DFT results

With HSE, we obtain for CrGaNb2O8 in C2/m an average bond length from Nb to its 4 closest atoms of 1.848 angstrom.